Cs2ZrClBr5 (I4mm)
functional: PBEsol
elastic constant C33: 17.42 GPa
elastic constant C44: 7.55 GPa
polycrystalline Poisson's ratio ν (Hill average): 0.269
longitudinal sound speed in the polycrystalline material: 2.140 km s⁻¹
aggregate shear-wave velocity V_S: 1.203 km s⁻¹
θ_D from the mean sound velocity: 122.6 K